First-principles data

At the DFT (PBEsol) level, ZrRh<sub>2</sub>Bi (I4/mmm) shows a net moment per formula unit of 0.00 μB.
According to DFT (r2SCAN), TbOsB2 (Pnma) (remark: 4f moments left out) has a net moment per formula unit of 0.00 μB.
At the DFT (r2SCAN) level, Rh<sub>2</sub>GaB (P-3m1) shows a net moment per formula unit of 0.00 μB.
According to DFT (r2SCAN), K<sub>2</sub>HfO<sub>3</sub> (P6<sub>3</sub>/mcm) has a net moment per formula unit of 0.00 μB.
At the hybrid DFT (HSE06) level, Cs<sub>2</sub>Ag<sub>2</sub>CrTe<sub>4</sub> (C2/m) (remark: another spin order may be lower) shows a net moment per formula unit of 2.60 μB.
At the LDA+U level, Sr<sub>2</sub>CoZnO<sub>2</sub>Se<sub>2</sub> (P3m1) (remark: other calculations of this phase find no net moment) shows a net moment per formula unit of 3.00 μB.
According to r²SCAN+rVV10, Rb2SbBrCl4 (P1) has a net moment per formula unit of 0.00 μB.
According to DFT (r2SCAN), KDy<sub>3</sub>S<sub>4</sub> (P6<sub>3</sub>/mmc) (remark: 4f moments left out) has a net moment per formula unit of 0.00 μB.
According to revTPSS, Ag<sub>3</sub>Co (Imm2) (remark: another spin order may be lower) has a net moment per formula unit of 1.92 μB.
At the r²SCAN+U level, Fe<sub>2</sub>GaO<sub>2</sub>(BO<sub>3</sub>) (Pbam) shows a net moment per formula unit of 4.00 μB.
According to r²SCAN+rVV10, KSn(SO<sub>4</sub>)F (P-1) has a net moment per formula unit of 0.00 μB.
At the r²SCAN+rVV10 level, Ge<sub>2</sub>Bi<sub>5</sub> (R-3m) shows a net moment per formula unit of 0.00 μB.
At the DFT (r2SCAN) level, Ti2Ta2C3O (R-3m) shows a net moment per formula unit of 0.00 μB.
According to DFT (r2SCAN), MnFe5Al6 (Cmmm) has a net moment per formula unit of 0.47 μB.
At the DFT (r2SCAN) level, Mg2NiH4 (Imm2) shows a net moment per formula unit of 0.00 μB.
At the DFT (r2SCAN) level, Rb2AlH2F3 (Cmmm) shows a net moment per formula unit of 0.00 μB.
At the r²SCAN+D4 level, (P4S3)(NH3) (P21/m) shows a net moment per formula unit of 0.00 μB.
At the r²SCANh level, Ag<sub>16</sub>AuTa<sub>15</sub>O<sub>48</sub> (R-3) shows a net moment per formula unit of 0.00 μB.
At the PBEsol+U level, CsCrSe<sub>2</sub> (R3m) (remark: another spin order may be lower) shows a net moment per formula unit of 3.0 μB.
According to DFT (PBEsol), CaCoAuGe<sub>2</sub> (I-4m2) (remark: another spin order may be lower) has a net moment per formula unit of 1.23 μB.
At the r²SCAN+rVV10 level, Na3LuBi2Te6 (C2/m) shows a net moment per formula unit of 0.00 μB.
At the DFT (r2SCAN) level, Fe<sub>2</sub>Co<sub>3</sub>Sn (P-3m1) shows a net moment per formula unit of 10.98 μB.
According to DFT (LDA), Co<sub>3</sub>Ni (P4/mmm) has a net moment per formula unit of 5.27 μB.
At the DFT (r2SCAN) level, CuThCl<sub>6</sub> (C2) shows a net moment per formula unit of 0.00 μB.